{"formula": "LaCu2(10-11)/hexagonal GaN(10-10) contact", "xc": "r2SCAN+rVV10 with HSE06 band edges", "remark": "this method failed a lab check: a barrier's change between two metals on one substrate", "barrier height Φ_Bn [eV]": 1.26, "barrier height Φ_Bp [eV]": 1.94}
{"formula": "TiW(110) [bcc (110)]/KErTe2(10-14) contact", "xc": "r2SCAN+rVV10 with HSE06 band edges", "remark": "this method failed a lab check: a barrier's change between two metals on one substrate; 4f levels left out", "barrier height Φ_Bn [eV]": 0.17, "barrier height Φ_Bp [eV]": 1.48}
{"formula": "Cu(100)/SrSi6N8(010) contact", "xc": "r2SCAN+rVV10 with HSE06 band edges", "remark": "this method failed a lab check: a barrier's change between two metals on one substrate", "barrier height Φ_Bn [eV]": 2.63, "barrier height Φ_Bp [eV]": 1.81}
{"formula": "1L HfSe2/IrTe2", "xc": "r2SCAN+rVV10 with HSE06 band edges", "remark": "this method failed a lab check: a barrier's change between two contacts, against spectra", "barrier height Φ_Bn [eV]": 0.318, "barrier height Φ_Bp [eV]": 0.818}
{"formula": "β-Ga2O3(001)–NiGa interface", "xc": "r2SCAN with HSE06 band edges", "remark": "this method failed its lab check", "barrier height Φ_Bn [eV]": 1.06, "barrier height Φ_Bp [eV]": 3.13}
{"formula": "amorphous Nb0.9Si0.1O2.45 in contact with GaN", "xc": "r2SCAN with hybrid band edges", "remark": "a learned potential made the glass; this method failed a lab check: barrier for electrons", "conduction-band offset ΔE_c (barrier for electrons) [eV]": 0.901}
{"formula": "cubic TaN(100)/AgCl(100) contact", "xc": "r2SCAN+rVV10 with HSE06 band edges", "remark": "this method failed a lab check: a barrier's change between two metals on one substrate", "barrier height Φ_Bn [eV]": 0.90, "barrier height Φ_Bp [eV]": 1.46}
{"formula": "TiAl(110)/Ba2SnO4(001) contact", "xc": "r2SCAN+rVV10 with HSE06 band edges", "remark": "this method failed a lab check: a barrier's change between two metals on one substrate", "barrier height Φ_Bn [eV]": 0.17, "barrier height Φ_Bp [eV]": 4.25}
{"formula": "Pt substituting for Co at the CoSi2(001)/Si(001) interface with a half monolayer of Co", "case": "impurity sheet density 1.69×10¹⁴ cm⁻²", "xc": "HSE06", "remark": "an idealized interface; the same calculation in r2SCAN failed its lab check", "Schottky barrier height for electrons, φ_Bn [eV]": 0.66, "valence-band Schottky barrier [eV]": 0.50}
{"formula": "Ni2Si on BeTe(110)", "xc": "r2SCAN with HSE06 band edges", "remark": "this method failed a lab check: a barrier's change between two contacts on one III–V crystal; this method failed a lab check: a barrier's change between two nitrides or other such compounds on Si or Ge", "barrier height Φ_Bn [eV]": 1.73, "barrier height Φ_Bp [eV]": 0.68}
{"formula": "Fm-3m Pd(100) on Cmcm SnSe(010)", "xc": "r2SCAN+rVV10 with HSE06 band edges", "remark": "this method failed a lab check: a barrier's change between two metals on one substrate", "barrier height Φ_Bn [eV]": -0.00628, "barrier height Φ_Bp [eV]": 0.496}
{"formula": "amorphous Ta2Zr2O9 in contact with GaN", "xc": "r2SCAN with hybrid band edges", "remark": "a learned potential made the glass; this method failed a lab check: barrier for electrons", "conduction-band offset ΔE_c (barrier for electrons) [eV]": 1.381}
{"formula": "monolayer MoS2 on Cr(110)", "xc": "r2SCAN+rVV10 with HSE06 band edges", "remark": "this method failed a lab check: a barrier's change between two contacts, against spectra", "barrier height Φ_Bn [eV]": 0.858, "barrier height Φ_Bp [eV]": 1.22}
{"formula": "GaSb(110)–PtSi interface", "xc": "r2SCAN with HSE06 band edges", "remark": "this method failed a lab check: a barrier's change between two contacts on one III–V crystal; this method failed a lab check: a barrier's change between two nitrides or other such compounds on Si or Ge", "barrier height Φ_Bn [eV]": 0.40, "barrier height Φ_Bp [eV]": 0.14}
{"formula": "Ge(001)–Rh3Se8 interface", "xc": "r2SCAN with HSE06 band edges", "remark": "this method failed its lab check", "barrier height Φ_Bn [eV]": 0.53, "barrier height Φ_Bp [eV]": 0.13}
{"formula": "AlN(000-1)–Ta3Au interface", "xc": "r2SCAN with HSE06 band edges", "remark": "this method failed its lab check", "barrier height Φ_Bn [eV]": 1.87, "barrier height Φ_Bp [eV]": 3.74}